formula & space group & functional & DMC correction to the cohesive energy [eV/atom] \\
\hline
Mg3TeSe2 & Cc & diffusion Monte Carlo on cohesion (with LDA's fixed nodes, against r2SCAN+rVV10) & -0.09 \\
Li4CaSeI4 & P3m1, No. 156 & diffusion Monte Carlo on cohesion (with LDA's fixed nodes, against r2SCAN) & 0.05 \\